First-principles data

| compound | space group | method | remark | result |
|---|---|---|---|---|
| C₁₂H₂₂Au₂Cl₆F₄P₂ | C2/m | r2SCAN+rVV10 | - | dE_g/dP -81.0 meV/GPa; calculated hydrostatic deformation potential of the gap (dE_g/dlnV) 0.99 eV; calculated direct band gap deformation potential ∂Eg,dir/∂ln V 0.99 eV; bulk modulus 12.2 GPa |
| Sc₂HfS₅ | Cmcm | DFT-r2SCAN | - | dE_g/dP -81.6 meV/GPa; calculated hydrostatic deformation potential of the gap (dE_g/dlnV) 5.08 eV; calculated direct band gap deformation potential ∂Eg,dir/∂ln V 3.00 eV; bulk modulus 62.2 GPa |
| CsYbBr3 | Pm-3m | r2SCAN+rVV10 | - | dE_g/dP 99.9 meV/GPa; calculated hydrostatic deformation potential of the gap (dE_g/dlnV) -2.55 eV; calculated direct band gap deformation potential ∂Eg,dir/∂ln V -2.55 eV; bulk modulus 25.5 GPa |
| SrCa₄Cu₂N₄ | P4/ncc | DFT-r2SCAN | - | dE_g/dP -5.2 meV/GPa; calculated hydrostatic deformation potential of the gap (dE_g/dlnV) 0.37 eV; calculated direct band gap deformation potential ∂Eg,dir/∂ln V 0.13 eV; bulk modulus 71.5 GPa |
| ZnSn₂O₅ | Cmcm | DFT-r2SCAN | - | dE_g/dP 31.6 meV/GPa; calculated hydrostatic deformation potential of the gap (dE_g/dlnV) -5.06 eV; calculated direct band gap deformation potential ∂Eg,dir/∂ln V -5.35 eV; bulk modulus 160 GPa |
| rubidium tetrafluoroberyllate (Rb₂BeF₄) | Pnma | DFT-r2SCAN | - | dE_g/dP 200 meV/GPa; calculated hydrostatic deformation potential of the gap (dE_g/dlnV) -6.48 eV; calculated direct band gap deformation potential ∂Eg,dir/∂ln V -6.48 eV; bulk modulus 32.5 GPa |
| ThSe₂I₂ | C2/m | r2SCAN+rVV10 | - | dE_g/dP -133 meV/GPa; calculated hydrostatic deformation potential of the gap (dE_g/dlnV) 1.70 eV; calculated direct band gap deformation potential ∂Eg,dir/∂ln V 1.64 eV; bulk modulus 12.8 GPa |
| LiBa₄Sb₃O₁₂ | Im3̄m | DFT-r2SCAN | - | dE_g/dP 50.5 meV/GPa; calculated hydrostatic deformation potential of the gap (dE_g/dlnV) -5.99 eV; bulk modulus 119 GPa |
| C₁₂H₁₂NaO₁₂Sm | C222₁ | r2SCAN+rVV10 | 4f levels left out | dE_g/dP -108 meV/GPa; calculated hydrostatic deformation potential of the gap (dE_g/dlnV) 3.63 eV; calculated direct band gap deformation potential ∂Eg,dir/∂ln V 3.63 eV; bulk modulus 33.7 GPa |
| BaLa₂Te₄ | Pnma | r2SCAN+rVV10 | - | dE_g/dP -82.5 meV/GPa; calculated hydrostatic deformation potential of the gap (dE_g/dlnV) 3.17 eV; calculated direct band gap deformation potential ∂Eg,dir/∂ln V 3.17 eV; bulk modulus 38.5 GPa |
| Hf2TiNi4Sb4 | I-42m | DFT-r2SCAN | - | dE_g/dP -0.6 meV/GPa; calculated hydrostatic deformation potential of the gap (dE_g/dlnV) 0.08 eV; calculated direct band gap deformation potential ∂Eg,dir/∂ln V -1.06 eV; bulk modulus 123 GPa |
| SnSeS | Pmn21 | r2SCAN+rVV10 | - | dE_g/dP -76.6 meV/GPa; calculated hydrostatic deformation potential of the gap (dE_g/dlnV) 1.83 eV; calculated direct band gap deformation potential ∂Eg,dir/∂ln V 1.56 eV; bulk modulus 23.9 GPa |
| C₁₈H₃₂MnN₂O₈P₂ | P1̄ | r2SCAN+rVV10 | - | dE_g/dP -125 meV/GPa; calculated hydrostatic deformation potential of the gap (dE_g/dlnV) 1.95 eV; calculated direct band gap deformation potential ∂Eg,dir/∂ln V 2.03 eV; volume scaling exponent of the magnetic moment -0.01; bulk modulus 15.6 GPa |
| C10H10AgClN4O4S | P21212 | r2SCAN+rVV10 | - | dE_g/dP -25.0 meV/GPa; calculated hydrostatic deformation potential of the gap (dE_g/dlnV) 0.42 eV; calculated direct band gap deformation potential ∂Eg,dir/∂ln V 0.62 eV; bulk modulus 16.9 GPa |
| Na2Yb(CO3)2F | C2/c | DFT-r2SCAN | - | dE_g/dP 8.7 meV/GPa; calculated hydrostatic deformation potential of the gap (dE_g/dlnV) -0.36 eV; calculated direct band gap deformation potential ∂Eg,dir/∂ln V -0.34 eV; volume scaling exponent of the magnetic moment 0.01; bulk modulus 41.8 GPa |
| NaCo₂As₃O₁₀ | P1̄ | r2SCAN+U | - | dE_g/dP 9.0 meV/GPa; calculated hydrostatic deformation potential of the gap (dE_g/dlnV) -0.62 eV; calculated direct band gap deformation potential ∂Eg,dir/∂ln V -0.62 eV; volume scaling exponent of the magnetic moment 0.01; bulk modulus 68.9 GPa |
| Cs₂ThBr₄Cl₂ | C2/m | r2SCAN+rVV10 | - | dE_g/dP -32.7 meV/GPa; calculated hydrostatic deformation potential of the gap (dE_g/dlnV) 0.45 eV; calculated direct band gap deformation potential ∂Eg,dir/∂ln V 0.45 eV; bulk modulus 13.6 GPa |
| GeSiON₂ | Cm | DFT-r2SCAN | - | dE_g/dP 60.0 meV/GPa; calculated hydrostatic deformation potential of the gap (dE_g/dlnV) -7.06 eV; calculated direct band gap deformation potential ∂Eg,dir/∂ln V -7.06 eV; bulk modulus 118 GPa |
| Hf₂ON₂ | P1 | DFT-r2SCAN | - | dE_g/dP -5.5 meV/GPa; calculated hydrostatic deformation potential of the gap (dE_g/dlnV) 1.23 eV; calculated direct band gap deformation potential ∂Eg,dir/∂ln V 0.72 eV; bulk modulus 225 GPa |
| C7H4FeN3O2S2 | P-1 | r2SCAN+rVV10 | - | dE_g/dP -75.6 meV/GPa; calculated hydrostatic deformation potential of the gap (dE_g/dlnV) 0.90 eV; calculated direct band gap deformation potential ∂Eg,dir/∂ln V 0.62 eV; volume scaling exponent of the magnetic moment 0.23; bulk modulus 11.9 GPa |
| TeOF₂ | P2₁ | r2SCAN+rVV10 | - | dE_g/dP -46.8 meV/GPa; calculated hydrostatic deformation potential of the gap (dE_g/dlnV) 1.37 eV; calculated direct band gap deformation potential ∂Eg,dir/∂ln V 1.37 eV; bulk modulus 29.2 GPa |
| Cu₂ZnSnSeS₃ | P1 | DFT-r2SCAN | - | dE_g/dP 37.9 meV/GPa; calculated hydrostatic deformation potential of the gap (dE_g/dlnV) -2.78 eV; calculated direct band gap deformation potential ∂Eg,dir/∂ln V -2.78 eV; bulk modulus 73.5 GPa |
| CaAgSb | Pnma | DFT-r2SCAN | - | dE_g/dP -26.2 meV/GPa; calculated hydrostatic deformation potential of the gap (dE_g/dlnV) 1.46 eV; calculated direct band gap deformation potential ∂Eg,dir/∂ln V -0.91 eV; bulk modulus 56.0 GPa |
| C₅H₁₀ErNO₈ | P2₁ | r2SCAN+rVV10 | 4f levels left out | dE_g/dP -69.1 meV/GPa; calculated hydrostatic deformation potential of the gap (dE_g/dlnV) 2.94 eV; calculated direct band gap deformation potential ∂Eg,dir/∂ln V 3.05 eV; bulk modulus 42.5 GPa |